Simulation summary

Task: estimate the HISS result for intermetallic Ta2Nb2Pt in Cm, No. 8.
Answer: volume of the conventional unit cell 172.4 Å³ and number of formula units Z 2